Computed values

calcite CaCO3 (R-3c) | r²SCAN+rVV10 | static ε_r: 9; vs lab value: static permittivity = 8.67 (calcite)
hexagonal NaBrF₂ (#194) | BEEF-vdW | frequency of the lowest Γ-point optical mode (negative values denote imaginary frequencies): -54.09 cm^-1
Ba2CuTeO6 (I4/mmm), at 600 K | DFT (r2SCAN) | lattice contribution to the thermal conductivity parallel to a: 2.3 W m-1 K-1 | κ_L along b: 2.3 W m-1 K-1 | κ_lat (c axis): 1.2 W m-1 K-1
Mg2Zn3Al (R-3m) | r²SCAN, from the Fermi surface | average unscreened plasma frequency: 6.74 eV
orthorhombic Sr₅ZrTi₄O₁₅ (#65) | DFT (r2SCAN) | hole effective mass along [001]: 1.6 m_e | hole mass along the a-axis: 2.6 m_e | effective hole mass parallel to b: 3.5 m_e
CaPdCu4 (F-43m) | DFT (r2SCAN) | free-carrier plasma energy without interband screening: 4.98 eV | ħω of the lowest plasmon: 9.08 eV | threshold photon energy ħω_ib for interband absorption: 0.40 eV | localised surface plasmon Q factor (−ε_1/ε_2) for 633 nm light: 0.52 | fraction of incident sunlight absorbed by an opaque specimen: 33 % | luminous transmittance of a 10 nm thick film: 30 %
tetragonal Li₂WS₄ (#121) | rev-vdW-DF2 | theoretical density: 3.202 g/cm^3 | average nearest-neighbor distance: 2.288 Å | cell length a: 6.032 Å | lattice constant c: 9.291 Å | average Li-site bond length (4 nearest neighbors): 2.485 Å
triclinic Cd₆HgTe₇ (#1), V(Cd) (q = 0) center (site 4 of 6), 28-atom cell, from the pure elements | r²SCAN+D4 | formation energy: 2.9 eV
monoclinic CsRbBe₂Br₆ (#15) | r²SCAN+rVV10 | effective electron mass at 13° to the [10−1] direction: 0.40 m_e | conduction-band effective mass normal to that direction: 0.45 m_e
tetragonal BaLa₂CoS₅ (#140) | DFT (r2SCAN) | modulus of rigidity (G): 35.1 GPa | elastic modulus (E): 88.8 GPa | ν: 0.26 | theoretical density: 4.86 g/cm^3 | incompressibility K: 62.8 GPa | Ranganathan–Ostoja-Starzewski anisotropy index: 0.05
cubic Ba₆Mg₂₃ (#225) | DFT (r2SCAN) | PDOS(E_F) of barium 5d orbitals per eV per atom of Ba: 1.30
tetragonal BaCe₂CuS₅ (#140) | DFT (r2SCAN) | net spin moment: 0.1 Bohr magnetons per atom